Computed values

According to MACE-MPA-0+D3(BJ) (machine-learned potential), NbS2IBr [#2] has a lowest zone-center optical phonon frequency (negative if imaginary) of 58.29 cm⁻¹.

At the DFT-r2SCAN level, PdSeF6 [#148] shows an energy above hull (E_hull) of 121 meV per atom, a cohesive energy of the solid of 3.02 eV atom⁻¹ and a ρ of 4.45 g/cm^3.

At the DFT-PBEsol level, CrB-type YGe [#63] (+1.6% biaxial strain in the (001) plane, other dimensions held) shows a lowest zone-center optical phonon frequency (negative if imaginary) of 102.4 cm⁻¹.

According to DFT-r2SCAN, ZrNiAg [P4/nmm] has an unscreened free-electron (Drude) plasma energy of 3.97 eV, a smallest principal Drude plasma energy ħω_p of 3.32 eV, an energy of the lowest-lying plasmon of 12.09 eV, a solar absorptivity of the opaque material of 49 %, a luminous transmittance of a 10 nm thick film of 19 % and a spectral extent of optical hyperbolicity of 0.00 eV.

According to r2SCAN+rVV10 with HSE06 band edges, substitutional vanadium on the copper site in AgCuGa2Te2Se2 [#5] (in the growth that favours it most) (remark: further charges may be stable) has a formation energy (charge +2, Fermi level at VBM) of 0.58 eV and a formation energy (charge +1, Fermi level at VBM) of 0.62 eV.

At the DFT-r2SCAN level, tetragonal BaCu2S2 shows a K_0 of 73 GPa.

At the DFT-r2SCAN level, TiV2Ir [#40] shows a zz component of the Ti electric-field-gradient tensor in its principal axis system of 4.04 ×10²¹ V/m², a Ti quadrupolar asymmetry parameter η_Q of 0.07, a Ti quadrupolar coupling constant C_Q (absolute value) of 24.2 MHz and a highest Ti NQR frequency of 5.17 MHz.

According to DFT-PBEsol, SrAg2Se2 [#164] has a lowest zone-center optical phonon frequency (negative if imaginary) of 49.99 cm⁻¹.

According to DFT-HSE06, ordered Mg0.25Hg0.75S0.5Se0.5 [#160] has a calculated band gap E_g of 0.00 eV.

According to DFT-r2SCAN, HfZnGa [#194] has a mean Bader effective charge Q_B of Hf of 1.31 e, a mean Bader effective charge Q_B of Zn of -0.51 e and a mean Bader effective charge Q_B of Ga of -0.80 e.

According to DFT-r2SCAN, MgRuSn [#129] has a 4d-projected local density of states at the Fermi level per eV per ruthenium atom of 0.85, a 5s-projected local density of states at the Fermi level per eV per tin atom of 0.047 and a 5p-projected local density of states at the Fermi level per eV per tin atom of 0.26.

At the r2SCAN with HSE06 band edges level, a native nitrogen interstitial in Ca4SiN4 [#14] (remark: further charges may be stable) shows a ZPL position for electron capture by a center of charge 0 of 0.98 eV, a Franck–Condon shift for electron capture at charge 0 of 0.67 eV, a mean phonon energy of the q → q − 1 electron-capture transition with q = 0 of 74 meV, a lower limit on the Huang–Rhys factor for electron capture by a center of charge 0 of 9.1 and a classical barrier height E_b for radiationless electron capture at defect charge 0 of 0.03 eV.

At the PET-OMat-S (machine-learned potential) level, NaAg2AlCl6 [#146] shows a K_0 of 28 GPa.

At the MGGAC level, RbBaBi [P4/nmm] shows an electron effective mass of 0.28 mₑ.

According to DFT-r2SCAN, Ba3P4O13 [P-1] has a stiffness matrix element C45 of 4.2 GPa, a stiffness matrix element C46 of 6.7 GPa and a stiffness matrix element C56 of -0.4 GPa.

At the r2SCAN with spin–orbit coupling level, conduction electrons in Ag5(PO4)Te [#129] (remark: The undoped crystal's own electrons and holes change the coefficient by 10 μV/K or more up to 10¹⁸ per cm³ at 900 K, and the second set's often at heavier doping and lower temperature too. Those values hang on the gap, and on giving electrons and holes the same relaxation time. r2SCAN usually makes a gap too narrow. HSE06 gives these bands a gap of 1.37 eV) shows a maximum PF/τ at 300 K of 2.1 ×10¹⁰ W/(m K² s), a maximum PF/τ at 600 K of 6.0 ×10¹⁰ W/(m K² s) and a maximum PF/τ at 900 K of 11 ×10¹⁰ W/(m K² s).

According to DFT-r2SCAN, O3-type sodium thiochromite (at 300 K) has a heat-carrier mean free path (median) of 19 nm, a median phonon group velocity (heat-carrying modes) of 3.1 km/s and a median τ_ph (heat carriers) of 5.5 ps.

According to PET-OMAD-S (machine-learned potential), TlCdSbBr6 [P312] (remark: without LO-TO splitting) has a highest optical phonon frequency at Γ of 164 cm⁻¹.

At the BLYP level, VWSi2C4 [P3m1] shows a density of states within about 0.2 eV of the Fermi energy of 0.406 states/eV per atom.

According to r2SCAN, at 300 K with vibrations, ThCo2Ni3 [#65] has a mean atomic volume at T = 300 K (r²SCAN, lattice vibrations included) of 14.11 Å³/atom.

According to r2SCAN+rVV10, AlSeBr7 [#7] has an energy spacing of the two uppermost valence bands of 0.00 eV.

At the r2SCAN+rVV10 level, ordered Mg0.5Cd0.25Zn0.25Se [#121] shows a modulus of elasticity in shear of 18.7 GPa, an elastic modulus of 50.4 GPa, a Poisson's ratio ν of 0.35, a ρ of 4.39 g/cm^3, a B of 55.3 GPa and a universal anisotropy of 1.1.

According to DFT-r2SCAN, CuSnAs2 [#122] has a K_0 of 68 GPa.

According to r2SCAN+rVV10, for the best-conducting or the mean polarisation, Zr3Se4 [#65] (remark: above a zero of ε1 at 2.23 eV that is too damped to count) has an E_pl of the lowest plasmon mode (best-conducting or average polarization) of 19.32 eV.

At the HSE12 level, a (010) slab of ordered In0.2Ga0.8As0.8Sb0.2 [#44] (8.3 Å film) shows a surface IP of 5.18 eV.

At the PET-OMat-S+D3(BJ) (machine-learned potential) level, ScSb3Se4Te2 [Pm] shows a K_0 of 37 GPa.

At the DFT-r2SCAN level, BaPt6Ga4 [#187] shows a mean Bader effective charge Q_B of Ba of 1.27 e, a mean Bader effective charge Q_B of Pt of -0.67 e and a mean Bader effective charge Q_B of Ga of 0.69 e.

According to r2SCAN+rVV10, C12H28N4O2P2 [P-1] has an E_form of -0.24 eV atom⁻¹.

According to DFT-r2SCAN, Ca2MnH6 [Fm-3m] has a Mn quadrupolar coupling constant C_Q (absolute value) of 92.1 MHz, a highest Mn NQR frequency of 27.6 MHz, a zz component of the H electric-field-gradient tensor in its principal axis system of 0.72 ×10²¹ V/m², a H quadrupolar asymmetry parameter η_Q of 0.00, a H quadrupolar coupling constant C_Q (absolute value) of 0.050 MHz and a highest H NQR frequency of 0.037 MHz.

According to DFT-r2SCAN, LaZn3 [#166] has a CIELAB lightness L* of 84, a CIELAB a* of -1, a CIELAB b* (+ yellow, − blue) of -1 and a CIE 1976 a,b chroma of 1.

According to HLE16, BaBiCuS3 [#63] has a hole effective mass (harmonic mean over directions) of 3.348 mₑ.

According to DFT-r2SCAN, BaMg11Pd [#12] has a mean atoms-in-molecules (AIM) basin volume for Ba of 30.5 Å^3, a mean atoms-in-molecules (AIM) basin volume for Mg of 18.0 Å^3 and a mean atoms-in-molecules (AIM) basin volume for Pd of 66.2 Å^3.